DFT results

anti-CdI2-type Ta<sub>2</sub>C was studied in LDA, where its electronic DOS in a window of about ±0.2 eV centered on the Fermi energy equals 0.242 states/eV per atom and its average electron speed at the Fermi level equals 4.301 10⁵ m/s.